We ran SevenNet-l3i5 (machine-learned potential) on the Fe-Pt-Pd compound Fe2PtPd [P4/mmm] and found that its conventional cell volume (Z = 1) is 55.81 Å³ and its volume per atom is 13.95 Å³.
We ran MACE-MPA-0 (machine-learned potential) on copper cerium yttrium selenide (Cu2CeYSe4) [C2/m] and found that its volume of the unit cell is 415.6 Å³ and its number of formula units Z is 2.
When the Ir-Rh compound Ir3Rh [I4/mmm] is calculated with r2SCAN, the cell volume is 225.1 Å³ and the number of atoms in the cell is 16.
When Ti2WOs3Si3 [Ima2] is calculated with PBE, the cell volume (36 atoms) is 521.3 Å³.
We ran PET-MAD-S 1.6 (machine-learned potential) on Ag4TaVP2O12 [Cm] and found that its cell volume V is 509.1 Å³ and its number of atoms in the cell is 40.
When titanium aluminum carbide 312 (Ti3AlC2) [P63/mmc] is calculated with PBEsol, the cell volume (Z = 2) is 149.1 Å³ and the volume per atom is 12.43 Å³.
When spodumene (LiAlSi2O6) is calculated with PBE, the conventional cell volume is 402.5 Å³ and the number of formula units Z is 4.
We ran PBEsol on TiCo2Al2 [I4mm] and found that its unit cell volume is 124.4 Å³ and its number of formula units Z is 2.
When In5AlP3Sb3 [Amm2] is calculated with MACE-MPA-0 (machine-learned potential), the conventional cell volume (24 atoms) is 598.7 Å³.
When Zn2SSe [P-4m2] is calculated with PBE, the unit cell volume is 86.97 Å³ and the number of atoms in the cell is 4.
We ran r2SCAN on CrTiN [P4/nmm] and found that its unit cell volume is 64.38 Å³, its number of atoms in the cell is 6 and its volume per atom is 10.73 Å³.
When the Ca-Zn-Bi compound CaZn2Bi2 [P-3m1] is calculated with r2SCAN+rVV10, the cell volume V is 134.5 Å³ and the number of formula units Z is 1.
We ran PET-OMat-S (machine-learned potential) on the Ta-Nb-Rh compound Ta2NbRh [P4/mmm] and found that its cell volume (4 atoms) is 68.24 Å³.
When EuFCl [P4/nmm] is calculated with PBEsol, the unit-cell volume is 111.7 Å³ and the number of atoms in the cell is 6.
We ran HSE06 on the Sr-Ni-Pd-Sn compound Sr2Ni5PdSn [Cm] and found that its unit cell volume is 314.6 Å³ and its number of atoms in the cell is 18.
We ran r2SCAN on RbClF [I4/mmm] and found that its volume of the unit cell is 296.7 Å³ and its number of formula units Z is 4.